First-principles data

HSE06 gives an O monovacancy in hafnon (HfSiO₄) (remark: some electrons of v_O(-3) may be the host's own; shallow levels aren't counted) a minimum stable charge of -3 e.
HSE06 predicts that a complex of a Ga dopant on an Al site and a N dopant on an O site in alpha-Al₂O₃ (#167) (remark: shallow levels aren't counted) has a minimum stable charge of -1 e.
HSE06 gives a complex of a Si dopant on a Ga site and an As monovacancy in zinc-blende GaAs (remark: Si_Ga–v_As(-1) can rearrange into a lower defect; Si_Ga–v_As can rearrange into a lower defect; shallow levels aren't counted) a minimum stable charge of -1 e.
HSE06 predicts that an As monovacancy in zinc-blende BAs (remark: v_As(-1) can rearrange into a lower defect; shallow levels aren't counted) has a minimum stable charge of -1 e.
HSE06 predicts that a complex of a Ge dopant on a Si site and a Ge dopant on a Si site in β-Si₃N₄ (#176) (remark: Ge_Si–Ge_Si(-4) has rearranged away from the named sites; Ge_Si–Ge_Si(-4) may not be converged; some electrons of Ge_Si–Ge_Si(-4) may be the host's own; shallow levels aren't counted) has a minimum stable charge of -4 e.
HSE06 predicts that a complex of an O dopant on a N site and a N interstitial in wurtzite GaN (#186) (remark: O_N–N_i(-2) has rearranged away from the named sites; shallow levels aren't counted) has a minimum stable charge of -2 e.
HSE06 predicts that F on O's site next to N on O's site in rutile SnO2 (P42/mnm) (remark: shallow levels aren't counted) has a minimum stable charge of 0 e.
HSE06 gives Be on Ga's site next to N on O's site in beta-Ga2O3 (C2/m) (remark: shallow levels aren't counted) a minimum stable charge of -2 e.
HSE06 predicts that a complex of substitutional Be and a C interstitial in diamond (C) (remark: shallow levels aren't counted) has a minimum stable charge of -2 e.
HSE06 predicts that a complex of an Al dopant on a B site and an Al dopant on a B site in hexagonal BN (remark: Al_B–Al_B(-1) has rearranged away from the named sites; shallow levels aren't counted) has a minimum stable charge of -1 e.
HSE06 predicts that F on O's site next to Mg on Sc's site in cubic Sc2O3 (Ia-3) (remark: a level of F_O–Mg_Sc(-2) may be missing; shallow levels aren't counted) has a minimum stable charge of -2 e.